formula	symmetry	method	result
ZnNiPdF6	P-31c	r²SCAN+U	site moments (Ni) 1.73 μB; site moments (Pd) -1.44 μB; site moments (F) -0.03 μB
As1 La2 O2 P1 Rh2	No. 99	DFT (r2SCAN)	site moments (Rh) 0.25 μB
Hg1 I6 Tl2 U1	No. 1	r²SCAN+U	site moments (U) 2.06 μB
HfMnSi	P-62m	DFT (r2SCAN)	site moments (Hf) -0.26 μB; site moments (Mn) 3.11 μB
Ir1 Ni2	No. 63	DFT (r2SCAN)	site moments (Ir) 0.42 μB
Al1 Co2 Cr1	No. 123	DFT (r2SCAN)	site moments (Co) 1.00 μB; site moments (Cr) 1.45 μB; site moments (Al) -0.06 μB
Sc4CuC2Bi	P-6m2	DFT (r2SCAN)	site moments (Cu) 0.06 μB
I6 Mn1 Ni1	No. 12	r²SCAN+U+rVV10	site moments (Ni) -1.44 μB; site moments (Mn) 4.24 μB
Ce1 Cl6 Cs2 Li1	No. 225	r²SCAN+U	site moments (Ce) 0.99 μB
Cu1 Se4 Ti1 Zr1	No. 74	DFT (r2SCAN)	site moments (Zr) 0.08 μB; site moments (Ti) 0.72 μB
Cl6 Li1 Mo1 Rb1	No. 5	r²SCAN+U+rVV10	site moments (Mo) 1.44 μB
Fe1 Mn2 Se4	No. 12	DFT (r2SCAN)	site moments (Mn) 3.95 μB; site moments (Fe) -3.51 μB
B1 Ca1 Ni1 Rh2	No. 123	DFT (r2SCAN)	site moments (Ni) 0.45 μB; site moments (Rh) 0.18 μB
Ti3VGa2	P-3m1	DFT (r2SCAN)	site moments (V) 1.49 μB
Rb6MnP4	P63mc	r²SCAN+rVV10	site moments (Mn) 2.20 μB
Fe7 N2 Rh1	No. 225	DFT (r2SCAN)	site moments (Rh) 0.92 μB; site moments (N) 0.05 μB